Computed values

r²SCAN with spin–orbit coupling run on ScIr3Si7 in R-3c, holes in the valence band (remark: The undoped crystal's own electrons and holes change the coefficient by 10 μV/K or more up to 10²⁰ per cm³ at 300 K, up to 10²⁰ at 600 K and up to 10²⁰ at 900 K, and the second set's often at heavier doping and lower temperature too. Those values, of which some even have their sign reversed, hang on the overlap, and on giving electrons and holes the same relaxation time. HSE06 gives these bands no gap) finished: Seebeck coefficient at room temperature and a carrier concentration of 1e+18 cm⁻³ = -41 uV/K, Seebeck coefficient at room temperature and a carrier concentration of 1e+19 cm⁻³ = -39 uV/K, Seebeck coefficient at room temperature and a carrier concentration of 1e+20 cm⁻³ = -7 uV/K, Seebeck coefficient at room temperature and a carrier concentration of 1e+21 cm⁻³ = 18 uV/K